First-principles data

P63/mmc Ti2AlN(0001) on I4/mmm La2O2Te(101) was studied in r2SCAN+rVV10 with HSE06 band edges (remark: this method failed a lab check: a barrier's change between two metals on one substrate), where its Φ$_{Bn}$ equals 0.812 eV and its Φ$_{Bp}$ equals 1.81 eV.
Within r2SCAN with HSE06 band edges, Nb3Ga2 on AlGaAs2(001) (remark: this method failed its lab check) is found to have a Φ$_{Bn}$ of 0.93 eV and a Φ$_{Bp}$ of 0.80 eV.